DFT results

r²SCAN+rVV10 run on MnSe5 (P2/m) finished: CB effective mass m_n* within the layers = 0.43 m_e, electron DOS mass m_de = 1.7 m_e, effective DOS N_c (T = 300 K) = 5.3e+19 per cm³, splitting between the lowest CB and the next like-spin CB = 0.14 eV, effective mass (holes) = 0.85 m_e, in-plane hole effective mass = 0.99 m_e